Crystal  Space group  Theory  Remark  Result
Au2Ni3AgIn2  C222  vdW-DF-cx  -  unit cell volume 244.6 Å³; number of atoms in the cell 16
SnSi3  P3m1  GFN1-xTB (tight binding)  -  unit cell volume 96.51 Å³; number of atoms in the cell 4
Fe3B7O13F  R3c  r2SCAN+U  -  unit cell volume (hexagonal axes) 1346 Å³; number of atoms in the cell 144
YNaSTe  Cmmm  MACE-MPA-0 (machine-learned potential)  -  unit cell volume (Z = 4) 427.8 Å³; volume per atom 26.74 Å³
AgAsO3  C2/m  r2SCAN-L  -  unit cell volume 248.1 Å³; number of formula units Z 4
PtPd2Li  P4/mmm  hybrid DFT (HSE06)  -  unit cell volume 57.11 Å³; number of atoms in the cell 4
TiMo6S8  R-3  DFT (r2SCAN)  -  unit cell volume (hexagonal axes, 45 atoms) 792.0 Å³
VGe2  Fddd  DFT (r2SCAN)  -  unit cell volume 348.3 Å³; number of formula units Z 8
La4CuIn3  Pmm2  MACE-MPA-0 (machine-learned potential)  -  unit cell volume 249.9 Å³; number of atoms in the cell 8
Ta2PtGe2  C2/m  vdW-DF3-opt2  -  unit cell volume (20 atoms) 331.0 Å³
Hg3ZnSTe3  Amm2  Stillinger-Weber (force field)  -  unit cell volume 474.9 Å³; number of atoms in the cell 16
monoclinic HfO2  -  PET-OMAD-S (machine-learned potential)  -  unit cell volume (Z = 4) 135.9 Å³
Cs2LiScBr6  Fm-3m  DFT (r2SCAN)  -  unit cell volume (Z = 4) 1284 Å³; volume per atom 32.10 Å³
Ru2Al3Ga  C2  DFT (r2SCAN)  -  unit cell volume 165.1 Å³; number of formula units Z 2
TiPtTe4  P2/m  DFT-LDA  -  unit cell volume 152.9 Å³; number of atoms in the cell 6
ordered Hg0.5Cd0.25Zn0.25S  P2  HSEsol  -  unit cell volume 747.5 Å³; number of atoms in the cell 32
Pd3FePt4  P4/mmm  DFT-LDA  -  unit cell volume 112.9 Å³; number of atoms in the cell 8
NdB6  Pm-3m  DFT (PBE)  -  unit cell volume (7 atoms) 71.01 Å³
Zr5Ga2Sn  I4/mcm  DFT (r2SCAN)  -  unit cell volume (32 atoms) 681.0 Å³
RbMnPdF6  I-4m2  DFT (r2SCAN)  -  unit cell volume 276.3 Å³; number of formula units Z 2; volume per atom 15.35 Å³
V2CrW3Pt6  C2/m  hybrid DFT (HSE06)  not the ground state; doubtful  unit cell volume 353.2 Å³; number of atoms in the cell 24
Ga2O3  R3m  CHGNet 0.3.0 (machine-learned potential)  -  unit cell volume (hexagonal axes, 15 atoms) 160.3 Å³; volume per atom 10.68 Å³
Li3TbBi2S6  C2/m  DFT (r2SCAN)  -  unit cell volume (Z = 2) 510.0 Å³
VCr2C  Cmcm  DFT (r2SCAN)  -  unit cell volume (Z = 4) 157.8 Å³